Computed values

the L12 MnZn3(110) surface (terminated by a half layer of Zn, with MnZn beneath) was studied in DFT (r2SCAN), where its surface energy γ equals 1.29 J m⁻².
Within DFT (r2SCAN), monoclinic Hf2Mn3Si (C2/m, No. 12) is found to have a D(EF) of 0.67 per eV per atom.
Within DFT (r2SCAN), Y3NbO7 (C2221) is found to have a B0 of 146 GPa.
monoclinic ordered In0.125Al0.875As0.875P0.125 (Cm, No. 8) (at 8 GPa) was studied in r2SCANh, where its calculated Eg^dir equals 2.087 eV.